## Co₂Pt (P3̄m1, No. 164)
LDA results
total spin moment: 3.61 μB per formula unit

## Ga₂TeSe (R3m, No. 160)
r2SCAN+rVV10 results
total spin moment: 0.00 μB/formula unit

## RbAuCl₂ (P4/mmm, No. 123)
r2SCAN+rVV10 results
net magnetic moment: 0.00 μB per formula unit

## Zr₇TiNi₈BAs₇ (Cm, No. 8)
r2SCAN results
total spin moment per formula unit: 0.00 μB

## Ca3Cu4 (Cmcm)
r2SCAN results
magnetic moment: 0.00 μB/formula unit

## MgZr₅V₄F₃₀ (R3̄, No. 148)
r2SCAN+U results
remark: the magnetic order is undecided
magnetic moment: 0.00 μB per formula unit

## CoNiO₂ (R3̄m, No. 166)
r2SCAN results
net magnetic moment: 1.0 μB per formula unit

## Sr2ScSbO6 (P21/c)
r2SCAN+rVV10 results
total spin moment: 0.00 μB per formula unit

## ZrFeNi₆ (P4/mmm, No. 123)
r2SCAN results
remark: another spin order may be lower
net moment: 5.13 μB/formula unit

## LiBiZn₇Sn₃O₁₆ (P2, No. 3)
r2SCAN results
magnetic moment: 0.00 μB/formula unit

## HfV3In2C2 (P3m1)
r2SCAN results
total spin moment: 0.00 μB/formula unit

## Sr6PbFe4O10Br4Cl2 (P-4m2)
r2SCAN+U results
total magnetic moment: 0.00 μB/formula unit

## Ru₆CoAu (Pm3̄, No. 200)
r2SCAN-L results
remark: doubtful; another spin order may be lower
total magnetic moment: 1.76 μB/formula unit

## Tm₅Pb₃Ge (C2/m, No. 12)
r2SCAN results
remark: 4f moments left out
total magnetic moment per formula unit: 0.00 μB

## LiMgVO₄ (Cmcm, No. 63)
r2SCAN results
magnetic moment: 0.00 μB/formula unit

## NaGaBrCl₃ (Cm, No. 8)
r2SCAN+rVV10 results
net magnetic moment: 0.00 μB per formula unit